First-principles data

Hf8Pd3Ag [P4/mmm] / r2SCAN meta-GGA / formation energy from the elements -0.41 eV per atom
Ag3Pd3RhO8 [P-1] / r2SCAN meta-GGA / formation energy from the elements -0.45 eV per atom
ScRh4In3 [I4/mmm] / r2SCAN+rVV10 / formation energy from the elements -0.74 eV per atom
rock-salt RbBr [Fm-3m] / revPBE+D3 / formation energy from the elements -1.82 eV per atom; vs observed: formation enthalpy -394.6 kJ/mol (cubic, 298 K)